When orthorhombic Co2TaB4 [Immm] is calculated with SevenNet-0 (machine-learned potential), the G_Hill is 73.50 GPa, the polycrystalline Young's modulus (Hill) is 202.2 GPa, the polycrystalline Poisson's ratio ν (Hill average) is 0.376, the speed of sound (longitudinal, polycrystalline) is 6.267 km s⁻¹, the vt (polycrystal) is 2.796 km s⁻¹ and the Debye temperature from elastic constants is 457.9 K.
We ran HSE06 hybrid DFT on a substitutional aluminum atom neighboring a carbon self-interstitial (Al(C)–C(i)) in diamond (C) and found that its metastable trap level Et − Ev (+/0) is 1.03 eV and its metastable trap depth Ec − Et (+/0) is 4.27 eV.